{"formula": "Ti4Co2Ni3", "sg": "C2/m, no. 12", "xc": "DFT (r2SCAN)", "elastic stiffness constant C44 [GPa]": 63.7, "elastic stiffness constant C55 [GPa]": 49.7, "elastic stiffness constant C66 [GPa]": 88.7, "elastic stiffness constant C15 [GPa]": 35.8, "elastic stiffness constant C25 [GPa]": -16.0, "elastic stiffness constant C35 [GPa]": -23.1}
{"formula": "VRuIr6", "sg": "P4/mmm, no. 123", "xc": "DFT (r2SCAN)", "elastic stiffness constant C11 [GPa]": 693, "elastic stiffness constant C12 [GPa]": 140, "elastic stiffness constant C13 [GPa]": 241, "elastic stiffness constant C33 [GPa]": 592, "elastic stiffness constant C44 [GPa]": 273, "elastic stiffness constant C66 [GPa]": 183}
{"formula": "Sc3Fe7Al2", "sg": "R-3m, no. 166", "xc": "DFT (r2SCAN)", "elastic stiffness constant C11 [GPa]": 220, "elastic stiffness constant C12 [GPa]": 72.3, "elastic stiffness constant C13 [GPa]": 50.1, "elastic stiffness constant C33 [GPa]": 227, "elastic stiffness constant C44 [GPa]": 64.7, "elastic stiffness constant C14 [GPa]": 6.3}
{"formula": "Zn3TeSe2", "sg": "Cc", "xc": "r2SCAN+rVV10", "elastic stiffness constant C46 [GPa]": -10.1}
{"formula": "Y2NiAlO6", "sg": "P2_1/c, no. 14", "xc": "r2SCAN+U", "elastic stiffness constant C11 [GPa]": 312, "elastic stiffness constant C12 [GPa]": 138, "elastic stiffness constant C13 [GPa]": 144, "elastic stiffness constant C22 [GPa]": 264, "elastic stiffness constant C23 [GPa]": 119, "elastic stiffness constant C33 [GPa]": 334}
{"formula": "C22H27Cl2NPb", "sg": "C2, no. 5", "xc": "r2SCAN+rVV10", "elastic stiffness constant C11 [GPa]": 24.4, "elastic stiffness constant C12 [GPa]": 8.7, "elastic stiffness constant C13 [GPa]": 5.6, "elastic stiffness constant C22 [GPa]": 18.6, "elastic stiffness constant C23 [GPa]": 8.9, "elastic stiffness constant C33 [GPa]": 27.6}
{"formula": "CoRhF6", "sg": "P-1, no. 2", "xc": "r2SCAN+U", "elastic stiffness constant C45 [GPa]": 1.0, "elastic stiffness constant C46 [GPa]": 2.2, "elastic stiffness constant C56 [GPa]": -22.5}
{"formula": "C40H26Br2", "sg": "C2, no. 5", "xc": "r2SCAN+rVV10", "elastic stiffness constant C44 [GPa]": 4.6, "elastic stiffness constant C55 [GPa]": 4.3, "elastic stiffness constant C66 [GPa]": 3.3, "elastic stiffness constant C15 [GPa]": -3.6, "elastic stiffness constant C25 [GPa]": 0.8, "elastic stiffness constant C35 [GPa]": -0.4}